| Crystal | Space group | lab value | Theory | Remark | Result |
|---|---|---|---|---|---|
| FeNb4S8 | C2/m | - | r²SCAN+rVV10 | - | E_above_hull 29 meV/atom; E<sub>coh</sub> 5.56 eV atom⁻¹; D(E<sub>F</sub>) 0.39 per eV per atom; γ<sub>bare</sub> 12.0 mJ/(mol K²); ρ 4.87 g/cc |
| rhombohedral MnFe<sub>2</sub>Sb<sub>2</sub>(PO<sub>4</sub>)<sub>6</sub> | R-3 | - | r²SCAN+U | - | S<sub>vib</sub>(50 K) 42 J/(mol K); S<sub>vib</sub>(100 K) 144 J/(mol K); S<sub>vib</sub>(200 K) 371 J/(mol K); S<sub>vib</sub>(298 K) 570 J/(mol K); S<sub>vib</sub>(600 K) 1036 J/(mol K); S<sub>vib</sub>(1000 K) 1438 J/(mol K) |
| fluorite-type AuGa<sub>2</sub> | - | Sommerfeld coefficient 2.7 mJ/(mol K²) (CaF2 type, low-temperature calorimetry) | r2SCAN | - | E_above_hull 0.0 meV/atom; E<sub>coh</sub> 3.26 eV atom⁻¹; D(E<sub>F</sub>) 0.28 per eV per atom; γ<sub>bare</sub> 1.98 mJ/(mol K²); ρ 9.85 g/cc; E<sub>form</sub> (SOC) -0.253 eV atom⁻¹ |
| tetragonal ordered IrRhZnAl<sub>0.75</sub>Ga<sub>0.25</sub> | P-42m | - | PBEsol+DMFT | - | electronic specific heat coefficient 2.432 mJ/(mol K²) |
| cubic Ta<sub>2</sub>FeRu | Fm-3m | - | r2SCAN | - | E_above_hull 41 meV/atom; E<sub>coh</sub> 6.95 eV atom⁻¹; D(E<sub>F</sub>) 0.53 per eV per atom; γ<sub>bare</sub> 5.00 mJ/(mol K²); ρ 14.18 g/cc; E<sub>form</sub> (SOC) -0.242 eV atom⁻¹ |
| melt-quenched amorphous Se<sub>56</sub>Sb<sub>31</sub>As<sub>13</sub> | - | - | r²SCAN+rVV10 | a learned potential made the glass | vibrational entropy at 300 K 5.33 k_B per atom; zero-point energy per atom 22.8 meV/atom |
| monoclinic CaHPO<sub>3</sub>·H<sub>2</sub>O | P2<sub>1</sub>/c | - | r²SCAN+rVV10 | - | Cv (T = 50 K) 18.9 J/(mol K); Cv (T = 100 K) 54.0 J/(mol K); Cv (T = 200 K) 97.2 J/(mol K); Cv (T = 298 K) 124.2 J/(mol K); Cv (T = 600 K) 168.3 J/(mol K); Cv (T = 1000 K) 191.7 J/(mol K) |
| Sr3LaCu2O8 | Amm2 | - | r2SCAN | - | E_above_hull 11 meV/atom; E<sub>coh</sub> 5.11 eV atom⁻¹; D(E<sub>F</sub>) 0.17 per eV per atom; γ<sub>bare</sub> 5.6 mJ/(mol K²); ρ 5.99 g/cc |